Calculated properties

Calculations on La₂Ti₄O₁₁ in P2₁, monoclinic with HSE06, on the structure from HSEsol, of the electrons alone, at long wavelengths yield an index of refraction calculated with HSE06 of 2.346 and a birefringence at the HSE06 level of 0.118.